According to AM05, calcite CaCO$_3$ (space group R$\bar{3}$c, No. 167) has an electron band mass of 1.82 m_0. According to rSCAN, monoclinic Se$_2$SiO$_6$ (space group P2$_1$/c, No. 14) (remark: doubtful) has an electron band mass of 1.15 m_0. According to GLLB-SC, tetragonal MgZn$_2$O$_3$ (space group I$\bar{4}$m2, No. 119) (ε = +4.5% along [001], all other strain components zero) has an electron band mass of 0.31 m_0. According to LDA+U, tetragonal ordered PbHf$_{0.25}$Zr$_{0.25}$Ti$_{0.5}$O$_3$ (space group I4mm, No. 107) (remark: doubtful) has an electron band mass of 0.94 m_0. At the GGA-PBEsol level, GeSiN2O (space group P21) (+2.25% biaxial strain in the (100) plane) shows an electron band mass of 0.41 m_0. At the GGA-PBEsol level, GaSc5N6 (space group P-6m2) shows an electron band mass of 0.51 m_0. At the GGA-PBE level, rhombohedral ordered Ga$_{0.5}$Al$_{0.5}$N (space group R3m, No. 160) ((0001) in-plane biaxial strain of +1.6%) shows an electron band mass of 0.21 m_0. At the r²SCAN level, orthorhombic LiCa$_2$AgAs$_2$ (space group Pmc2$_1$, No. 26) shows an electron band mass of 0.53 m_0.